DFT results

compound; symmetry; case; method; remark; result
monoclinic zirconium trisulfide; P2_1/m, no. 11; -; optB86b-vdW; -; interlayer sliding barrier 2.49 meV/Å²
ordered Hf0.5Zr0.5O2; Pc, no. 7; Mg_Hf–Mg_Hf pair, modeled as an ordered alloy; PBE0; "the host may rearrange around Mg_Hf–Mg_Hf(0); the host may rearrange around Mg_Hf–Mg_Hf(-2)"; (0/2-) transition level above the valence band 1.73 eV
tetragonal La4YMg3; P4/mmm, no. 123; -; r2SCAN; -; "lanthanum 5d occupation number per atom 2.7; centroid of the occupied La 5d PDOS (EF = 0) -1.05 eV; lanthanum 4f occupation number per atom 0.1; centroid of the occupied La 4f PDOS (EF = 0) -0.61 eV; yttrium 4d occupation number per atom 1.8; centroid of the occupied Y 4d PDOS (EF = 0) -0.80 eV"
tetragonal ZrVSn; P4/nmm, no. 129; -; HISS+SOC; without LO-TO splitting; maximum zone-center phonon frequency (no LO-TO splitting) 307 1/cm
Sr3WN4; Pmn21; V on W's site; r²SCAN with HSE06 band edges; -; "(0/-) acceptor level above the valence band 1.21 eV; (0/-) acceptor level below the conduction band 1.92 eV"
In0.3125Ga0.6875As/Al0.875Ga0.125As0.625Sb0.375 heterojunction on a (001) GaAs substrate; -; -; HSE06 + spin-orbit coupling; -; "conduction band discontinuity ΔEc (positive if higher in Al0.875Ga0.125As0.625Sb0.375) 0.419 eV; valence band discontinuity ΔEv (positive if higher in In0.3125Ga0.6875As) -0.0896 eV; calculated band gap of In0.3125Ga0.6875As 0.878 eV; calculated band gap of Al0.875Ga0.125As0.625Sb0.375 1.21 eV"
rhombohedral VWF6; R-3, no. 148; -; r²SCAN+U; -; atomic volume 14 A^3/atom
antiperovskite Sr3SnO; -; La_Sr; r²SCAN+rVV10 with HSE06 band edges; -; "(+/0) donor level above the valence band 0.16 eV; (+/0) donor level below the conduction band 0.00 eV"
orthorhombic Ba3Zn8Al3; Immm, no. 71; -; r2SCAN; -; worst-axis ρ0λ 34.2 ×10⁻¹⁶ Ω m²
Sr2CuZnO4; P4/mmm; +2% biaxial strain in the (001) plane; CHGNet 0.3.0 (machine-learned potential); -; lowest ω_opt(Γ) (< 0 if imaginary) 39.30 1/cm
2H-MoTe2; P63/mmc; electrons; HSE06 + spin-orbit coupling; -; "Seebeck coefficient α for a doping density of 1e+18/cm³ at 900 K -672 uV/K; Seebeck coefficient α for a doping density of 1e+19/cm³ at 900 K -535 uV/K; Seebeck coefficient α for a doping density of 1e+20/cm³ at 900 K -340 uV/K; Seebeck coefficient α for a doping density of 1e+21/cm³ at 900 K -157 uV/K"
3R-calcium digermanide; R-3m, no. 166; p-type transport; r²SCAN + spin-orbit coupling; The undoped crystal's own electrons and holes change the coefficient by 10 μV/K or more up to 10²⁰ per cm³ at 300 K, up to 10²⁰ at 600 K and up to 10²⁰ at 900 K, and the second set's often at heavier doping and lower temperature too. Those values, of which some even have their sign reversed, hang on the overlap, and on giving electrons and holes the same relaxation time. r2SCAN can close a real gap; "Seebeck coefficient α for a doping density of 1e+18/cm³ at 300 K -25 uV/K; Seebeck coefficient α for a doping density of 1e+19/cm³ at 300 K -25 uV/K; Seebeck coefficient α for a doping density of 1e+20/cm³ at 300 K -24 uV/K; Seebeck coefficient α for a doping density of 1e+21/cm³ at 300 K 9 uV/K"
monoclinic Cs3Tb2DyS6; C2/m, no. 12; V_S, 4i site at (0.23, 0, 0.68), under the growth conditions most favorable for the defect; r²SCAN+rVV10 with HSE06 band edges; further charges may be stable; "formation energy (charge +2, Fermi level at VBM) -3.44 eV; formation energy (charge +1, Fermi level at VBM) -1.55 eV; formation energy (charge 0, Fermi level at VBM) 1.38 eV"
amorphous Al60Si40 oxide; -; -; r²SCAN+rVV10; a learned potential made the glass; "mass density 2.761 g/cm^3; Young modulus 109.226 GPa; average number of nearest neighbors per cation 4.305; average bond length d_avg 1.737 angstrom; formation energy relative to the pure elements -3.069 eV atom⁻¹"
Pmn2_1 AgCd2GaS4(100)/F-43m AlAs(110) heterojunction; -; -; r²SCAN+rVV10 with HSE06 band edges; -; "valence band discontinuity ΔEv (positive if higher in AgCd2GaS4) -0.65 eV; conduction band discontinuity ΔEc (positive if higher in AgCd2GaS4) -0.41 eV"
Mo2Co; I4/mcm; -; rVV10; -; calculated band gap 0.0 eV
hexagonal SrHg5; P6/mmm, no. 191; -; the RPA on formation and cohesion (on r²SCAN's orbitals); -; "formation energy in the random phase approximation -0.247 eV atom⁻¹; RPA cohesive energy 0.83 eV atom⁻¹"
Zr2Zn2Al; P4/mbm; -; r2SCAN; -; compression modulus 116 GPa
monoclinic AuSnTe4; P2/m, no. 10; -; r²SCAN+rVV10; -; worst-axis ρ0λ 65.2 ×10⁻¹⁶ Ω m²
monoclinic La8GaGe2; C2/m, no. 12; -; r2SCAN; -; "mean La Bader volume 29.5 Å³; mean Ga Bader volume 35.1 Å³; mean Ge Bader volume 33.3 Å³"
CoBi2O6; P-31m; -; HSE06; doubtful: it includes the strain energy of another functional's geometry; heat of formation -0.8 eV atom⁻¹
tetragonal TbCo4B4; P4_2/nmc, no. 137; -; r2SCAN; -; total moment (4f moments not included) 0.00 μB per formula unit
orthorhombic La3Cu2Zn9; Immm, no. 71; -; r2SCAN; -; "Cu–Zn nearest-neighbor distance 2.55 angstrom; Zn–Zn nearest-neighbor distance 2.56 angstrom; La–Zn nearest-neighbor distance 3.07 angstrom"
rhombohedral FeIr2Cu; R-3m, no. 166; -; r2SCAN; -; compression modulus 249 GPa